With r2SCAN meta-GGA, we obtain for Hf1 Pd4 Sb4 Zr2 in I-42m (at 300 K) a phonon frequency at 50% of cumulative κ_lat (grain size 100 nm) of 56 cm^-1 and a phonon frequency at 90% of cumulative κ_lat (grain size 100 nm) of 131 cm^-1.

With r2SCAN meta-GGA, we obtain for Lu1 O1 P1 Zn1 in R-3m (at 300 K) a phonon frequency at 50% of cumulative κ_lat (grain size 100 nm) of 75 cm^-1 and a phonon frequency at 90% of cumulative κ_lat (grain size 100 nm) of 141 cm^-1.

With r2SCAN meta-GGA, we obtain for SrLaAlO4 (lanthanum strontium aluminate) in I4mm (at 600 K) a phonon frequency at 50% of cumulative κ_lat (grain size 100 nm) of 105 cm^-1 and a phonon frequency at 90% of cumulative κ_lat (grain size 100 nm) of 488 cm^-1.

Calculations on ErS2 in P21/c (at 600 K) with r2SCAN meta-GGA yield a phonon frequency at 50% of cumulative κ_lat (grain size 100 nm) of 60 cm^-1 and a phonon frequency at 90% of cumulative κ_lat (grain size 100 nm) of 167 cm^-1.

With r2SCAN meta-GGA, we obtain for N3 Sr3 V1 in Cmcm (at 300 K) a phonon frequency at 50% of cumulative κ_lat (grain size 100 nm) of 74 cm^-1 and a phonon frequency at 90% of cumulative κ_lat (grain size 100 nm) of 260 cm^-1.

Calculations on La4O4SeS2 in Amm2 (at 600 K) with r2SCAN meta-GGA yield a phonon frequency at 50% of cumulative κ_lat (grain size 100 nm) of 69 cm^-1 and a phonon frequency at 90% of cumulative κ_lat (grain size 100 nm) of 279 cm^-1.

With r2SCAN meta-GGA, we obtain for TeO3 (tellurium(VI) oxide) in P6_322 (at 600 K) a phonon frequency at 50% of cumulative κ_lat (grain size 100 nm) of 128 cm^-1 and a phonon frequency at 90% of cumulative κ_lat (grain size 100 nm) of 269 cm^-1.

Calculations on La2O3 (lanthanum sesquioxide) in R-3c (at 300 K) with r2SCAN meta-GGA yield a phonon frequency at 50% of cumulative κ_lat (grain size 100 nm) of 68 cm^-1 and a phonon frequency at 90% of cumulative κ_lat (grain size 100 nm) of 163 cm^-1.

With r2SCAN meta-GGA, we obtain for Be1 O4 Zn3 in I-42m (at 600 K) a phonon frequency at 50% of cumulative κ_lat (grain size 100 nm) of 91 cm^-1 and a phonon frequency at 90% of cumulative κ_lat (grain size 100 nm) of 186 cm^-1.

With r2SCAN+U, we obtain for Al1 In2 O6 V1 in R3 (at 600 K) a phonon frequency at 50% of cumulative κ_lat (grain size 100 nm) of 84 cm^-1 and a phonon frequency at 90% of cumulative κ_lat (grain size 100 nm) of 245 cm^-1.

Calculations on ordered ZnTe0.5Se0.5 in P3m1 (at 300 K) with r2SCAN+rVV10 yield a phonon frequency at 50% of cumulative κ_lat (grain size 100 nm) of 56 cm^-1 and a phonon frequency at 90% of cumulative κ_lat (grain size 100 nm) of 99 cm^-1.

Calculations on F4 Fe1 Mg1 in Cmmm (at 300 K) with r2SCAN+U yield a phonon frequency at 50% of cumulative κ_lat (grain size 100 nm) of 119 cm^-1 and a phonon frequency at 90% of cumulative κ_lat (grain size 100 nm) of 293 cm^-1.

Calculations on Mo1 O11 P3 Si1 in R-3c (at 600 K) with r2SCAN+U yield a phonon frequency at 50% of cumulative κ_lat (grain size 100 nm) of 54 cm^-1 and a phonon frequency at 90% of cumulative κ_lat (grain size 100 nm) of 278 cm^-1.

Calculations on In1 La3 O6 in Cmc2_1 (at 300 K) with r2SCAN meta-GGA yield a phonon frequency at 50% of cumulative κ_lat (grain size 100 nm) of 57 cm^-1 and a phonon frequency at 90% of cumulative κ_lat (grain size 100 nm) of 167 cm^-1.

Calculations on CoIn2O4 in Fd-3m (at 600 K) with r2SCAN+U yield a phonon frequency at 50% of cumulative κ_lat (grain size 100 nm) of 75 cm^-1 and a phonon frequency at 90% of cumulative κ_lat (grain size 100 nm) of 174 cm^-1.

Calculations on ordered SrTe0.8Se0.2 in I4/mmm (at 300 K) with r2SCAN+rVV10 yield a phonon frequency at 50% of cumulative κ_lat (grain size 100 nm) of 63 cm^-1 and a phonon frequency at 90% of cumulative κ_lat (grain size 100 nm) of 103 cm^-1.

Calculations on Pm2O3 (promethia) in P-3m1 (at 300 K) with r2SCAN meta-GGA yield a phonon frequency at 50% of cumulative κ_lat (grain size 100 nm) of 92 cm^-1 and a phonon frequency at 90% of cumulative κ_lat (grain size 100 nm) of 345 cm^-1.

With r2SCAN+rVV10, we obtain for Zn2Sn2SbP3 in C2 (at 300 K) a phonon frequency at 50% of cumulative κ_lat (grain size 100 nm) of 58 cm^-1 and a phonon frequency at 90% of cumulative κ_lat (grain size 100 nm) of 120 cm^-1.

With r2SCAN+U, we obtain for F6 Mg1 O2 V2 in P1 (at 300 K) a phonon frequency at 50% of cumulative κ_lat (grain size 100 nm) of 66 cm^-1 and a phonon frequency at 90% of cumulative κ_lat (grain size 100 nm) of 293 cm^-1.

Calculations on Ca2LuNbO6 in P21/c (at 300 K) with r2SCAN meta-GGA yield a phonon frequency at 50% of cumulative κ_lat (grain size 100 nm) of 74 cm^-1 and a phonon frequency at 90% of cumulative κ_lat (grain size 100 nm) of 260 cm^-1.

Calculations on O2 Sb1 Tl1 in C2/c (at 300 K) with r2SCAN+rVV10 yield a phonon frequency at 50% of cumulative κ_lat (grain size 100 nm) of 41 cm^-1 and a phonon frequency at 90% of cumulative κ_lat (grain size 100 nm) of 365 cm^-1.

With r2SCAN+rVV10, we obtain for IrBr3 (iridium tribromide) in C2/m (at 600 K) a phonon frequency at 50% of cumulative κ_lat (grain size 100 nm) of 44 cm^-1 and a phonon frequency at 90% of cumulative κ_lat (grain size 100 nm) of 97 cm^-1.

Calculations on Bi2 Ca1 S4 in Pnma (at 300 K) with r2SCAN+rVV10 yield a phonon frequency at 50% of cumulative κ_lat (grain size 100 nm) of 42 cm^-1 and a phonon frequency at 90% of cumulative κ_lat (grain size 100 nm) of 134 cm^-1.

Calculations on Ag1 Cu2 P1 Se4 in I-42m (at 300 K) with r2SCAN meta-GGA yield a phonon frequency at 50% of cumulative κ_lat (grain size 100 nm) of 41 cm^-1 and a phonon frequency at 90% of cumulative κ_lat (grain size 100 nm) of 105 cm^-1.

Calculations on BaBiRuO6 in P312 (at 600 K) with r2SCAN meta-GGA yield a phonon frequency at 50% of cumulative κ_lat (grain size 100 nm) of 54 cm^-1 and a phonon frequency at 90% of cumulative κ_lat (grain size 100 nm) of 211 cm^-1.

With r2SCAN meta-GGA, we obtain for TmVO4 (thulium orthovanadate) in I4_1/amd (at 600 K) a phonon frequency at 50% of cumulative κ_lat (grain size 100 nm) of 75 cm^-1 and a phonon frequency at 90% of cumulative κ_lat (grain size 100 nm) of 331 cm^-1.

With r2SCAN meta-GGA, we obtain for Al2 O6 W1 in P-31m (at 300 K) a phonon frequency at 50% of cumulative κ_lat (grain size 100 nm) of 144 cm^-1 and a phonon frequency at 90% of cumulative κ_lat (grain size 100 nm) of 444 cm^-1.

With r2SCAN+U+rVV10, we obtain for MoO(PO4) in P4/n (at 600 K) a phonon frequency at 50% of cumulative κ_lat (grain size 100 nm) of 92 cm^-1 and a phonon frequency at 90% of cumulative κ_lat (grain size 100 nm) of 388 cm^-1.

Calculations on SiTe (silicon monotelluride) in Cmc2_1 (at 300 K) with r2SCAN+rVV10 yield a phonon frequency at 50% of cumulative κ_lat (grain size 100 nm) of 71 cm^-1 and a phonon frequency at 90% of cumulative κ_lat (grain size 100 nm) of 255 cm^-1.

With r2SCAN meta-GGA, we obtain for Ba3Pt2O9 in R-3c (at 600 K) a phonon frequency at 50% of cumulative κ_lat (grain size 100 nm) of 53 cm^-1 and a phonon frequency at 90% of cumulative κ_lat (grain size 100 nm) of 119 cm^-1.

Calculations on Au2 Ba1 S2 in I4_1/amd (at 300 K) with r2SCAN+rVV10 yield a phonon frequency at 50% of cumulative κ_lat (grain size 100 nm) of 39 cm^-1 and a phonon frequency at 90% of cumulative κ_lat (grain size 100 nm) of 75 cm^-1.

With r2SCAN meta-GGA, we obtain for CaY2O4 in Fd-3m (at 600 K) a phonon frequency at 50% of cumulative κ_lat (grain size 100 nm) of 82 cm^-1 and a phonon frequency at 90% of cumulative κ_lat (grain size 100 nm) of 224 cm^-1.